trigonal O₂SSr₂TeZn₂ [P3m1, No. 156], at 300 K; DFT-r2SCAN; cubic forces at classical thermal displacements percent of harmonic 22; four phonon percent of heat carrying phonons scattering 10; tunnelling percent of conductivity 3